| formula | symmetry | system | theory | result |
|---|---|---|---|---|
| InGa2Al3P6 | P3m1 | - | r²SCAN | lowest optical phonon at the zone centre (negative if imaginary) 45.02 cm⁻¹; mean electronic relative permittivity 8.293; long-wavelength refractive index (mean over directions) 2.880 |
| Sc3RuRh2Ga3 | P-62m | - | PET-OMAD-S (machine-learned potential) | lowest optical phonon at the zone centre (negative if imaginary) 93.31 cm⁻¹ |
| GaAl3N3P | Amm2 | - | GGA-PBEsol | lowest optical phonon at the zone centre (negative if imaginary) 92.31 cm⁻¹ |
| perovskite Ti3AlC | - | +2.25% strain along [110], no Poisson relaxation | SevenNet-l3i5 (machine-learned potential) | lowest optical phonon at the zone centre (negative if imaginary) 154.1 cm⁻¹ |
| Hf2TiSe6 | P-3m1 | lattice parameters set to Hf2TiS6 values | HSE06+D3(BJ) | lowest optical phonon at the zone centre (negative if imaginary) 38.07 cm⁻¹ |
| CaMgAu2 | P4/mmm | - | HSE06 | lowest optical phonon at the zone centre (negative if imaginary) 58.49 cm⁻¹ |
| PdAg3N | Pm-3m | - | SevenNet-l3i5 (machine-learned potential) | lowest optical phonon at the zone centre (negative if imaginary) 93.45 cm⁻¹ |
| CsSbSTe | R3m | - | LDA | lowest optical phonon at the zone centre (negative if imaginary) 48.00 cm⁻¹ |
| Na2In2OSe3 | C2 | - | GGA-PBEsol | lowest optical phonon at the zone centre (negative if imaginary) 53.98 cm⁻¹ |
| NaCdIrH6 | F-43m | lattice parameters set to NaMgIrH6 values | r²SCAN | lowest optical phonon at the zone centre (negative if imaginary) 86.79 cm⁻¹; mean electronic relative permittivity 4.670; long-wavelength refractive index (mean over directions) 2.161; birefringence (extraordinary less ordinary index) 0.000 |
| AlGaAsSb | R3m | - | PET-OMAD-S (machine-learned potential) | lowest optical phonon at the zone centre (negative if imaginary) 54.01 cm⁻¹; mean lattice thermal conductivity at 300 K 21.37 W/(m K); lattice thermal conductivity across the c axis at 300 K 20.63 W/(m K); lattice thermal conductivity along the c axis at 300 K 22.85 W/(m K); mean lattice thermal conductivity at 300 K with a single isotope of each element 21.70 W/(m K) |
| GaCl2I | C2/m | at 1.5 GPa | r2SCAN+D3(BJ) | lowest optical phonon at the zone centre (negative if imaginary) 38.84 cm⁻¹ |
| Sr6ZrO8 | Fm-3m | at 6 GPa | r²SCAN | lowest optical phonon at the zone centre (negative if imaginary) 74.61 cm⁻¹; mean lattice thermal conductivity at 300 K 7.900 W/(m K); mean lattice thermal conductivity at 300 K with a single isotope of each element 7.932 W/(m K) |
| Cu2GeO3 | Cc | - | GGA-PBEsol | lowest optical phonon at the zone centre (negative if imaginary) 61.35 cm⁻¹ |
| BaPd2Zn | R-3m | - | GGA-PBEsol | lowest optical phonon at the zone centre (negative if imaginary) 55.92 cm⁻¹; resistivity from phonons at 300 K (in the basal plane) 9.758 μΩ cm; resistivity from phonons at 300 K (along c) 26.96 μΩ cm; electron-phonon coupling constant λ 0.223; electrons' mean free path at 300 K 13.72 nm |
| CB4Cl6O | R3m | at 1.5 GPa | HSE06+D3(BJ) | lowest optical phonon at the zone centre (negative if imaginary) 37.75 cm⁻¹ |
| RaMgPH | P3m1 | (0001) in-plane biaxial strain of +1%, no out-of-plane cell relaxation | rVV10+SOC | lowest optical phonon at the zone centre (negative if imaginary) 115.6 cm⁻¹ |
| Lu2Pt3PdGa2 | P3m1 | - | MACE-MPA-0 (machine-learned potential) | lowest optical phonon at the zone centre (negative if imaginary) 52.37 cm⁻¹ |
| MgGaAl | Imma | - | GGA-PBEsol | lowest optical phonon at the zone centre (negative if imaginary) 52.88 cm⁻¹ |
| PbGe4SiN8 | R3m | - | PET-OMat-S (machine-learned potential) | lowest optical phonon at the zone centre (negative if imaginary) 86.43 cm⁻¹; mean lattice thermal conductivity at 300 K 8.832 W/(m K); lattice thermal conductivity across the c axis at 300 K 7.413 W/(m K); lattice thermal conductivity along the c axis at 300 K 11.67 W/(m K); mean lattice thermal conductivity at 300 K with a single isotope of each element 9.010 W/(m K) |
| Ti2GaSb3 | P-4m2 | lattice parameters set to Zr2GaSb3 values | GGA-PBEsol | lowest optical phonon at the zone centre (negative if imaginary) 60.48 cm⁻¹ |
| RbNaLi2Se2 | P4mm | - | PET-OMat-S (machine-learned potential) | lowest optical phonon at the zone centre (negative if imaginary) 65.48 cm⁻¹; mean lattice thermal conductivity at 300 K 1.288 W/(m K); lattice thermal conductivity across the c axis at 300 K 1.663 W/(m K); lattice thermal conductivity along the c axis at 300 K 0.538 W/(m K); mean lattice thermal conductivity at 300 K with a single isotope of each element 1.299 W/(m K) |
| NaLaHfO4 | P4/nmm | - | r²SCAN | lowest optical phonon at the zone centre (negative if imaginary) -69.54 cm⁻¹; mean electronic relative permittivity 3.702; long-wavelength refractive index (mean over directions) 1.924; birefringence (extraordinary less ordinary index) -0.036 |
| Fe2BiSbO8 | Immm | +1.6% strain applied along the [100] axis | HSE06 | lowest optical phonon at the zone centre (negative if imaginary) 80.28 cm⁻¹ |